Crystal	Symmetry	Method	Remark	Result
ScNb3O6	P63/mcm, #193	r²SCAN	no self-trapped carrier was found	electron self-trapping energy 0.00 eV
CaWO4 (calcium tungstate)	P2/c, #13	r²SCAN	-	electron self-trapping energy 0.51 eV; depth of the self-trapped electron's level 1.29 eV